DFT results

Tb5Tl3 (space group P63/mcm) by r²SCAN → total moment (4f moments not included) 0.00 μB per formula unit
PrCrGe3 (space group P63/mmc) by r²SCAN → total moment (4f moments not included) 0.00 μB per formula unit
TbMnSi (space group P4/nmm) by r²SCAN → total moment (4f moments not included) 0.00 μB per formula unit
SmCo9Si4 (space group I4/mcm) by r²SCAN → total moment (4f moments not included) 10.09 μB per formula unit, magnetization excluding 4f moments 0.69 T, Fermi-level spin polarization in percent (4f moments excluded) 53
Na4NdPu3S8 (space group R-3m) by r²SCAN → total moment (4f moments not included) 15.00 μB per formula unit, magnetization excluding 4f moments 0.46 T
DyCo3Ga2 (space group P6/mmm) by r²SCAN → total moment (4f moments not included) 0.00 μB per formula unit
Nd2Fe2O3Se2 (space group I4/mmm) by r²SCAN → total moment (4f moments not included) 0.00 μB per formula unit